DFT results

formula & symmetry & theory & electron weighted mobility μ$_w$ [cm²/Vs] & electron mobility μ$_n$ parallel to c (tetragonal, trigonal or hexagonal symmetry) [cm²/Vs] \\
\hline
2H-WSe2 & P63/mmc & PBEsol, with HSE06's band energies & 420 & 210 \\